TaRuCoGa (No. 216), -2% (111) biaxial strain
functional: OFR2
net moment: 0.25 μB/atom

Mn3As (No. 182)
functional: HSE06
remark: not the ground state
net moment: 2.62 μB/atom

BiMnO(AsO4) (No. 2)
functional: r²SCAN+U
net moment: 0.00 μB/atom

Ca2MgAl2Si3O12 (No. 2)
functional: r2SCAN
net moment: 0.00 μB/atom